Ag1 Er1 Te2 [R-3m, No. 166] by PBEsol+SOC (remark: another spin order may be lower) => net magnetic moment 2.53 μB per formula unit
2H-NbS2 by r²SCAN+rVV10 => net magnetic moment 0.00 μB per formula unit
Ni1 O3 Rb2 [C2/m, No. 12] by r²SCAN+U => net magnetic moment 0.00 μB per formula unit
Fe1 O6 Pt1 Sr2 [P4mm, No. 99] by r²SCAN+U => net magnetic moment 0.00 μB per formula unit
Mn5CoIn6 [Immm] by PBEsol (remark: another spin order may be lower) => net magnetic moment 14.72 μB per formula unit
Ba3 Be1 O3 Te1 [P6_3/mmc, No. 194] by r2SCAN => net magnetic moment 0.00 μB per formula unit
Mg1 Mo2 O6 [P4_2/mnm, No. 136] by r2SCAN => net magnetic moment 0.00 μB per formula unit
Sc1 Sn2 Zr3 [P-4m2, No. 115] by r2SCAN => net magnetic moment 0.00 μB per formula unit
Cu2 In3 Ti3 [P-62m, No. 189] by r2SCAN => net magnetic moment 0.05 μB per formula unit
Co3 Fe2 Mn1 Si6 [C2/m, No. 12] by PBEsol+SOC (remark: another spin order may be lower) => net magnetic moment 1.39 μB per formula unit
Te4 V1 [P4/nbm, No. 125] by HSE06+D3(BJ) (remark: other calculations of this phase find no net moment) => net magnetic moment 1.27 μB per formula unit
Li3GaF6 [C2/m] by PBEsol => net magnetic moment 0.00 μB per formula unit
Ba3 Bi2 O8 [R-3m, No. 166] by r²SCAN+rVV10 => net magnetic moment 0.00 μB per formula unit
Fe1 Li1 O7 P2 [Aem2, No. 39] by r²SCAN+U => net magnetic moment 0.00 μB per formula unit
O4 Ta1 V1 [I-4m2, No. 119] by r2SCAN (remark: other calculations of this phase find no net moment) => net magnetic moment 2.00 μB per formula unit
Mg5 S2 Se3 [Immm, No. 71] by r²SCAN+rVV10 => net magnetic moment 0.00 μB per formula unit
EuZnAsF [P4/nmm] by r2SCAN => net magnetic moment 0.00 μB per formula unit
Hg1 Ir2 S4 [Fd-3m, No. 227] by r2SCAN => net magnetic moment 0.00 μB per formula unit
Ge2 Ru2 Sm1 [I4/mmm, No. 139] by r2SCAN (remark: 4f moments left out) => net magnetic moment 0.00 μB per formula unit
Co1 O3 Ti1 [R3c, No. 161] by r2SCAN => net magnetic moment 0.00 μB per formula unit
MoTcS2Br2 [Imm2] by r2SCAN => net magnetic moment 0.00 μB per formula unit
C1 Mn2 Si1 Th1 [Cmcm, No. 63] by SCAN => net magnetic moment 0.00 μB per formula unit
VZn3 [Fm-3m] by r²SCAN+D3(BJ)-ATM (remark: another spin order may be lower) => net magnetic moment 2.37 μB per formula unit
Lu2Hf4Ga3N3 [Cmcm] by r2SCAN => net magnetic moment 0.00 μB per formula unit
Fe6 Mn1 Pt1 [Pmm2, No. 25] by PBEsol (remark: another spin order may be lower) => net magnetic moment 16.87 μB per formula unit
1T-TiTe2 by BLYP (remark: it relaxed far from the starting structure) => net magnetic moment 0.00 μB per formula unit
Fr3 Sb1 Te3 [R3m, No. 160] by r²SCAN+D4 => net magnetic moment 0.00 μB per formula unit
C3 Fe1 Th4 [Amm2, No. 38] by r2SCAN => net magnetic moment 0.00 μB per formula unit
I13 In3 Na4 [P-43m, No. 215] by PBE => net magnetic moment 0.00 μB per formula unit
Hf2 N3 Y1 [P6_3mc, No. 186] by PBEsol => net magnetic moment 0.00 μB per formula unit
Co3Ir [P2/c] by r2SCAN => net magnetic moment 5.95 μB per formula unit
ScHfCo2 [P4/mmm] by r2SCAN => net magnetic moment 1.14 μB per formula unit